At the r²SCAN with HSE06 band edges level, PdSi/GaN (0001) (remark: this method failed its lab check) shows an electron barrier height of 1.02 eV and a hole barrier height of 2.14 eV.
According to SOGGA, MgHg3SeTe3 (Pmm2) has a min. optical phonon freq. at Γ (imag. as negative) of 18.58 cm⁻¹.